Simulation summary

With WC, we obtain for BaB$_2$ZrO$_6$ (R-3) a cell volume (hexagonal axes, Z = 3) of 390.6 Å³.
Calculations on C$_3$Sb$_4$ (P6/m) with r2SCAN+rVV10 yield a cell volume of 309.5 Å³ and a number of atoms in the cell of 14.
With OFR2, we obtain for Nb$_3$Au (Pm-3n) a cell volume (8 atoms) of 139.2 Å³ and a volume per atom of 17.40 Å³.
Calculations on Mo$_2$CuAl$_9$ (P312) with r2SCAN+SOC yield a cell volume of 178.4 Å³ and a number of formula units Z of 1.
Calculations on NaBTiO4 (I-4) with MACE-MPA-0 (machine-learned potential) yield a cell volume (Z = 2) of 183.9 Å³.
Calculations on SrLi$_2$Si$_2$ (I4/mmm) with PBE yield a cell volume (Z = 2) of 212.2 Å³.
Calculations on In$_2$HfN$_2$ (R-3m) with r2SCAN+D3(BJ) yield a cell volume (hexagonal axes) of 260.0 Å³ and a number of formula units Z of 3.
Calculations on Hg$_8$S$_6$TeSe (Cm) with PBEsol yield a cell volume of 858.0 Å³ and a number of formula units Z of 2.
With PBEsol, we obtain for La$_5$Ag$_4$Sn (P4/mmm) a cell volume of 269.3 Å³, a number of formula units Z of 1 and a volume per atom of 26.93 Å³.
Calculations on TlZnMoO4(OH) (P21/c) with r2SCAN+rVV10 yield a cell volume (36 atoms) of 553.3 Å³ and a volume per atom of 15.37 Å³.
Calculations on Zn$_7$Be$_{24}$GeTe$_{32}$ (Cm) with r2SCANh yield a cell volume of 3098 Å³ and a number of atoms in the cell of 128.
Calculations on PbSnS$_2$ (Cm) with r2SCAN+rVV10 yield a cell volume of 209.2 Å³, a number of atoms in the cell of 8 and a volume per atom of 26.15 Å³.
With r2SCAN, we obtain for delta-MoN (P63mc) a cell volume (16 atoms) of 160.6 Å³.
Calculations on Ta4Pd3Te16 (C2/m) with r2SCAN+rVV10 yield a cell volume of 1253 Å³ and a number of atoms in the cell of 46.
Calculations on Y2TeS (R-3m) with HSE06 yield a cell volume (hexagonal axes) of 297.0 Å³ and a number of atoms in the cell of 12.
With HSE06, we obtain for tin(II) tungstate (C2/c) a cell volume (24 atoms) of 371.0 Å³.
With r2SCAN, we obtain for Gd3S4 (I-43d) a cell volume of 593.0 Å³ and a number of formula units Z of 4.
Calculations on Ca2In4SiGe3 (Cm) with r2SCAN yield a cell volume of 498.0 Å³, a number of formula units Z of 2 and a volume per atom of 24.90 Å³.
With r2SCAN, we obtain for Pb$_2$Dy$_2$O$_7$ (Fd-3m) a cell volume of 1207 Å³, a number of formula units Z of 8 and a volume per atom of 13.72 Å³.
Calculations on Hf2TaWN2 (P4mm) with PBE yield a cell volume of 87.28 Å³, a number of formula units Z of 1 and a volume per atom of 14.55 Å³.
With r2SCAN, we obtain for copper(II) orthophosphate (P-1) a cell volume of 142.3 Å³, a number of atoms in the cell of 13 and a volume per atom of 10.95 Å³.
With r2SCAN+rVV10, we obtain for BiAlI$_4$Br$_2$ (P-1) a cell volume (Z = 2) of 643.7 Å³ and a volume per atom of 40.23 Å³.
With r2SCAN, we obtain for ZrTiN2 (R-3m) a cell volume (hexagonal axes) of 129.5 Å³ and a number of atoms in the cell of 12.
With r2SCAN+rVV10, we obtain for BiGaO3 (R3c) a cell volume (hexagonal axes) of 359.7 Å³ and a number of atoms in the cell of 30.
With r2SCAN, we obtain for MgTa2N4 (Cmcm) a cell volume (28 atoms) of 310.8 Å³.
With LDA, we obtain for PNO (P3$_2$) a cell volume of 98.05 Å³ and a number of formula units Z of 3.
Calculations on Hf2InC MAX phase (P63/mmc) with r2SCAN yield a cell volume of 140.5 Å³ and a number of formula units Z of 2.
With r2SCAN+U, we obtain for La$_2$MnTiO$_6$ (Fm-3m) a cell volume (40 atoms) of 502.4 Å³.
Calculations on CsInUTe$_3$ (P2$_1$/m) with r2SCAN+rVV10 yield a cell volume of 471.4 Å³ and a number of formula units Z of 2.
With PET-OMat-S (machine-learned potential), we obtain for thortveitite-type magnesium diarsenate a cell volume (22 atoms) of 271.0 Å³.
Calculations on LuCuMgAs$_2$ (P3m1) with r2SCAN yield a cell volume (5 atoms) of 99.55 Å³.
Calculations on Li$_6$NiCo$_2$O$_6$F$_3$ (P-1) with r2SCAN+U yield a cell volume of 144.7 Å³ and a number of formula units Z of 1.